Q: What does DFT-r2SCAN give for GaAu8 (I4/mmm, tetragonal)?
A: The magnetic moment is 0.00 μB per formula unit.

Q: What does DFT-r2SCAN give for PbGdLa (P63/mmc, hexagonal)?
A: The total spin moment is 8.98 μB per formula unit.

Q: What does vdW-DF-C09 give for AgMnO2 (C2/m) (remark: not the ground state)?
A: The total spin moment is 3.97 μB/formula unit.

Q: What does DFT-r2SCAN give for Ti3Y2O9 (Pnma, orthorhombic)?
A: The net moment per formula unit is 0.00 μB.